Simulation summary

## Sr3BiAs (No. 59)
r2SCAN+rVV10 results
E_hull: 0.0 meV/atom
E_coh: 3.53 eV atom⁻¹
volumetric mass density: 5.06 g/cm3
ΔEf with SOC: -1.229 eV atom⁻¹

## CaIn2SnO6 (No. 146)
DFT-LDA results
theoretical bandgap energy: 1.72 eV

## Na4AuHCl2 (P2/m)
GGA-PBEsol results
mean electronic dielectric constant ε∞: 3.814
long-wavelength index of refraction (isotropic average): 1.953

## Er2PdAg (P4/mmm)
HSE results
remark: doubtful
softest optical mode frequency at q = 0 (negative if unstable): 66.36 1/cm

## MgMn3TiO8 (No. 12)
r2SCAN + SOC results
magnetic anisotropy constant K: 0.14 MJ/m³
E_MCA: 0.046 meV per magnetic atom

## Ru2TiAl (No. 123)
r²SCAN results
avg. Bader charge (Ru): -1.70 e
avg. Bader charge (Ti): 1.47 e
avg. Bader charge (Al): 1.92 e

## Mg4PdAu3 (No. 166), (01-18) face, Mg4PdAu3-terminated, with Mg4PdAu3 beneath
r²SCAN results
work function: 4.10 eV

## Ti3WO (No. 123)
r²SCAN results
bulk elastic modulus: 170 GPa

## Ba2BiInSe5 (No. 36), Sn on the Bi site (SnBi)
r2SCAN+rVV10 with HSE06 band edges results
spectral width of the emission at T = 300 K (h⁺ capture, initial q = -1): 0.35 eV

## SrCaTi2N4 (No. 99)
r²SCAN results
specific heat capacity at constant volume cV (T = 298 K): 0.546 kJ/(kg K)

## rhombohedral bismuth(III) telluride (No. 166)
RPBE results
remark: it relaxed far from the starting structure
ω_max(Γ) with LO-TO splitting: 138 1/cm

## MgTa3Ru4 (No. 139)
r²SCAN results
plasma frequency ωp: 3.4 eV
root-mean-square Fermi velocity: 0.38 ×10⁶ m/s
total DOS at the Fermi level (both spins): 0.49 per eV per atom
electron-phonon interaction constant λel-ph: 0.44
electron-phonon coupling parameter for transport: 0.59
phonon energy at which the cumulative transport electron-phonon coupling reaches half its total: 18 meV